Calculated properties

## Li2CaAg2P2 [R-3m, No. 166]
SevenNet-l3i5 (machine-learned potential) results
unit cell volume (hexagonal axes, 21 atoms): 372.0 Å³
volume per atom: 17.72 Å³

## TiMoAlC [P-3m1, No. 164]
PET-OMat-S (machine-learned potential) results
unit-cell volume: 109.3 Å³
number of formula units Z: 2

## ScNiGa [P-62m, No. 189]
PBEsol results
unit cell volume: 136.4 Å³
number of formula units Z: 3

## theta-alumina
PBE results
conventional cell volume: 194.9 Å³
number of formula units Z: 4

## Ca3Co16VO32 [P1]
r2SCAN+U results
volume of the conventional unit cell: 577.7 Å³
number of formula units Z: 1

## ScNb4C4 [C2/m, No. 12]
r2SCAN results
unit cell volume: 225.7 Å³
number of formula units Z: 2

## Sn2SSe3 [P3m1, No. 156]
PBE+D3(BJ) results
volume of the unit cell: 148.7 Å³
number of formula units Z: 1
volume per atom: 24.79 Å³

## In6As5N [P31m, No. 157]
PBEsol results
unit cell volume (12 atoms): 306.2 Å³

## Na2PdI4 [P4/mmm, No. 123]
r2SCAN+rVV10 results
unit cell volume (7 atoms): 247.9 Å³

## LiLa2FeO6 [I4/m]
PBE results
cell volume V: 228.8 Å³
number of formula units Z: 2

## inverse perovskite Ba3GeO [Pnma, No. 62]
r2SCAN results
cell volume V (20 atoms): 620.2 Å³

## PbSi3C2Ge2 [Cmm2, No. 35]
GFN1-xTB (tight binding) results
conventional cell volume (16 atoms): 276.4 Å³

## Sn4SiGe5 [Imm2, No. 44]
r2SCAN+rVV10 results
volume of the conventional unit cell: 537.0 Å³
number of formula units Z: 2
volume per atom: 26.85 Å³

## rhombohedral perovskite potassium niobate
PBEsol results
cell volume (hexagonal axes, Z = 3): 192.7 Å³
volume per atom: 12.84 Å³

## LuPt2Si2 [P4/nmm, No. 129]
r2SCAN results
unit-cell volume (10 atoms): 167.4 Å³

## HfTiVO6 [P42nm, No. 102]
r2SCAN+U results
unit cell volume: 196.6 Å³
number of atoms in the cell: 18